Ag8TeCl6 (R-3)
functional: DFT-r2SCAN
mean atoms-in-molecules (AIM) charge on Ag: 0.50 e
mean atoms-in-molecules (AIM) charge on Te: -0.33 e
mean atoms-in-molecules (AIM) charge on Cl: -0.61 e

6R-CaSi2 (R-3m, no. 166)
functional: DFT-r2SCAN
mean atoms-in-molecules (AIM) charge on Ca: 1.36 e
mean atoms-in-molecules (AIM) charge on Si: -0.68 e

CuC4N10H10Cl2 (P-1, no. 2)
functional: r2SCAN+rVV10
mean atoms-in-molecules (AIM) charge on Cu: 1.08 e
mean atoms-in-molecules (AIM) charge on C: 0.94 e
mean atoms-in-molecules (AIM) charge on N: -0.60 e
mean atoms-in-molecules (AIM) charge on H: 0.25 e
mean atoms-in-molecules (AIM) charge on Cl: -0.65 e

Ca2Au15In2 (R-3m)
functional: DFT-r2SCAN
mean atoms-in-molecules (AIM) charge on Ca: 1.53 e
mean atoms-in-molecules (AIM) charge on Au: -0.28 e
mean atoms-in-molecules (AIM) charge on In: 0.54 e

AlSr2Ge3 (Pnma, no. 62)
functional: DFT-r2SCAN
mean atoms-in-molecules (AIM) charge on Sr: 1.38 e
mean atoms-in-molecules (AIM) charge on Al: 1.46 e
mean atoms-in-molecules (AIM) charge on Ge: -1.40 e

Ni11Hf9 (I4/m, no. 87)
functional: DFT-r2SCAN
mean atoms-in-molecules (AIM) charge on Hf: 1.51 e
mean atoms-in-molecules (AIM) charge on Ni: -1.23 e

Ti3Mn5Ca5Sr3O24 (P1, no. 1)
functional: r2SCAN+U
mean atoms-in-molecules (AIM) charge on Sr: 1.61 e
mean atoms-in-molecules (AIM) charge on Ca: 1.62 e
mean atoms-in-molecules (AIM) charge on Mn: 2.02 e
mean atoms-in-molecules (AIM) charge on Ti: 2.37 e
mean atoms-in-molecules (AIM) charge on O: -1.25 e

Tl4TeO5 (P-1, no. 2)
functional: DFT-r2SCAN
mean atoms-in-molecules (AIM) charge on Tl: 0.70 e
mean atoms-in-molecules (AIM) charge on Te: 3.31 e
mean atoms-in-molecules (AIM) charge on O: -1.22 e